Calculated properties

r²SCAN+U+rVV10 predicts that cesium tetrachlorochromate(II) in I4/mmm, #139 has a Cr 3d projected DOS at the Fermi level (states/eV per Cr atom) of 0.48 and a Cl 3p projected DOS at the Fermi level (states/eV per Cl atom) of 0.036.
r2SCAN predicts that CuPdRbSe$_{5}$ in P2$_{1}$/m, #11 has a formation energy per atom of -0.51 eV per atom.
rVV10 gives SmYO2Br2 in Imma (+0.5% biaxial strain in the (001) plane) a net magnetic moment μ of 0.83 Bohr magnetons per atom.
r²SCAN+U and HSE06 predicts that monoclinic lithium manganese sulfate has an ω$_{LO}$,max of 1234 cm^-1.
r²SCAN+rVV10 shifted to the HSE06 gap gives Cl$_{5}$NaNpRb in C2/c, #15 a principal refractive index at 589 nm (axis inclined 29° to c) of 1.62, a refractive index for 589 nm light polarised parallel to the b-axis of 1.63 and a n(589 nm) at 11° from the a axis of 1.64.
r2SCAN predicts that AuS$_{2}$Sc$_{6}$Se$_{3}$ in C2/m, #12 has a formation energy per atom of -1.75 eV per atom.
r2SCAN predicts that CuF$_{7}$KZr in Cmcm, #63 has a conduction-band density-of-states effective mass of 13 mₑ, an effective DOS N$_{c}$ (T = 300 K) of 1.2e+21 cm⁻³, a gap to the next-higher conduction band in the same spin channel of 0.00 eV, a density-of-states mass m$_{d}$* for holes of 21 mₑ, a 300 K effective density of valence-band states N$_{V}$ of 2.5e+21 cm⁻³ and a spacing between the uppermost valence band and the next one of like spin of 0.00 eV.
r²SCAN+U gives a (101)-oriented K$_{2}$MnNaO$_{4}$ surface in Fddd, #70 (top layer K, then Na, from the bulk band edges) a CBM depth below vacuum of 1.47 eV.